Cs4LiAg3Ti2Te8 [C2] / PBEsol / mean separation ⟨d⟩ between lithium and its 4 closest neighbors: 2.753 angstrom / mean separation ⟨d⟩ between silver and its 4 closest neighbors: 2.774 angstrom